1. PtGeS in Pca21: HSE calculated least direct gap 1.96 eV, calculated band gap with spin-orbit coupling 1.40 eV, calculated least direct gap with spin-orbit coupling 1.94 eV
2. BeZnSn2As4 in I-42m: r²SCAN mean longitudinal polar phonon 29 meV
3. Cu2Ga2SeTe3 in C2: HSE formation energy -0.5 eV per atom
4. CsRb2P in Fm-3m: SG4 volume 36 Å³ per atom
5. LiFeAlH6 in P63: HSE calculated least direct gap 3.50 eV, calculated band gap with spin-orbit coupling 3.50 eV
6. aluminum tantalate in C2/m, Al(2p) photoemission peak, reference: aluminium, in space group 225: r²SCAN binding energy from the valence band top 71.76 eV, binding energy shift -0.94 eV, initial state part of the shift -3.20 eV, screening part of the shift 2.26 eV
7. Si(111) on top of K2PdCl6(111): r2SCAN+rVV10 shortest distance across 2.13 Å
8. Ba2HfO4 in I4/mmm, at 15 GPa: GLLB-SC calculated smallest direct gap 6.495 eV
9. Au6Ge2Bi in C2/m: r²SCAN field gradient Vzz (Ge) 1.74 ×10²¹ V/m², field gradient's asymmetry (Ge) 0.51, quadrupole coupling size (Ge) 8.23 MHz, highest NQR line (Ge) 1.34 MHz, field gradient Vzz (Bi) 15.0 ×10²¹ V/m²
10. silver(II) fluorosulfate in P-1: r2SCAN+rVV10 elastic constant (C45) 1.5 GPa, elastic constant (C46) -1.1 GPa, elastic constant (C56) 4.6 GPa
11. RbTlCoI4 in P21/m: r2SCAN+U+rVV10 field gradient Vzz (Co) 0.98 ×10²¹ V/m², field gradient's asymmetry (Co) 0.81, quadrupole coupling size (Co) 9.94 MHz, highest NQR line (Co) 1.98 MHz
12. RuAl14 in P42/mnm: r²SCAN states at the Fermi level per eV per atom of its element (Ru 4d) 0.62, states at the Fermi level per eV per atom of its element (Al 3p) 0.25
13. Rb2AgTbCl6 in Fm-3m: HSE (remark: 4f levels left out) calculated least direct gap 5.60 eV
14. Nb2VSi2 in P4/mbm: r²SCAN bulk modulus 194 GPa
15. Ge2Sn2TeSSe2 in Cm: rev-vdW-DF2 volume 26 Å³ per atom
16. KLiPuCl6 in P-31c: r2SCAN+rVV10 net magnetic moment 0.0 μB per atom